Calculated properties

compound & symmetry & functional & result \\
\hline
thallium(III) chloride & C2/m, No. 12 & r2SCAN+rVV10 & volume of the unit cell (16 atoms) 442.6 Å³ \\
BaCaPdO4 & P2/m, No. 10 & vdW-DF3-opt1 & volume of the unit cell (7 atoms) 115.9 Å³ \\